DFT results

crystal	space group	theory	remark	result
ZrTiSi4	P-1	PET-OMAD-S (machine-learned potential)	-	unit-cell volume 182.5 Å³; number of atoms in the cell 12
Li2CaNb2O7	I4/mmm	DFT-r2SCAN	-	unit cell volume (24 atoms) 278.1 Å³; volume per atom 11.59 Å³
LiHfIrSi	F-43m	DFT (LDA)	-	unit-cell volume (Z = 4) 225.2 Å³
Cs2AgBiIBr5	I4mm	PET-OMat-S (machine-learned potential)	-	volume of the unit cell 784.5 Å³; number of atoms in the cell 20
K2Cr3SbO8	C2/m	r2SCAN+U	-	unit cell volume 394.5 Å³; number of atoms in the cell 28
Mn3Ru3In2C2	P-4m2	DFT-PBEsol	-	unit-cell volume (Z = 1) 125.7 Å³; volume per atom 12.57 Å³
RbAgI2	P-3m1	DFT-PBEsol	-	cell volume V 141.8 Å³; number of formula units Z 1
LuGaAl2O6	C2/m	PBE+D3(BJ)	-	unit cell volume (Z = 2) 233.3 Å³
SrYPd2	Pm	DFT-r2SCAN	-	cell volume 98.98 Å³; number of formula units Z 1; volume per atom 24.75 Å³
ZrCoNiZn	F222	PET-OMat-S (machine-learned potential)	doubtful: it relaxed to a cell whose proportions differ from the given one's by over 8%	unit cell volume (16 atoms) 224.2 Å³; volume per atom 14.01 Å³
UAsTe	P4/nmm	DFT-PBE	-	unit cell volume (Z = 2) 152.4 Å³
chalcopyrite CuInSe2	I-42d	DFT-r2SCAN	-	cell volume 393.0 Å³; number of atoms in the cell 16; volume per atom 24.56 Å³
La2Ni2O7	Fd-3m	DFT-r2SCAN	-	unit cell volume 1065 Å³; number of atoms in the cell 88; volume per atom 12.10 Å³
NbW3CN3	Amm2	optPBE-vdW	-	unit cell volume (16 atoms) 170.4 Å³
TiNiSi	P63mc	PET-OMat-S (machine-learned potential)	-	volume of the conventional unit cell (6 atoms) 80.84 Å³; volume per atom 13.47 Å³
Mo2AsS2	P21/m	DFT-PBEsol	-	cell volume (Z = 2) 165.7 Å³; volume per atom 16.57 Å³
Mn3(AsO4)2	R-3m	r2SCAN+U	-	unit cell volume (hexagonal axes, 39 atoms) 459.8 Å³; volume per atom 11.79 Å³
Zn5NiV4O16	C2/m	MACE-MPA-0 (machine-learned potential)	-	volume of the conventional unit cell 606.6 Å³; number of atoms in the cell 52
Cs2Tl2Br3Cl3	Fmm2	DFT-PBEsol	-	unit cell volume 1439 Å³; number of atoms in the cell 40
Ir2AuZn8	Cmmm	DFT-r2SCAN	-	conventional cell volume (Z = 2) 333.3 Å³; volume per atom 15.15 Å³
alpha-cristobalite GeO2	P41212	SevenNet-l3i5 (machine-learned potential)	-	volume of the conventional unit cell 189.7 Å³; number of atoms in the cell 12
LiLuAg	P-62m	r2SCAN+SOC	-	unit-cell volume 187.5 Å³; number of formula units Z 3; volume per atom 20.83 Å³
Sc6SnSiO2	Fm-3m	DFT-PBEsol	-	unit cell volume 650.6 Å³; number of formula units Z 4; volume per atom 16.26 Å³
Hf2Mn5B4	Fmmm	DFT-r2SCAN	-	unit cell volume 495.9 Å³; number of atoms in the cell 44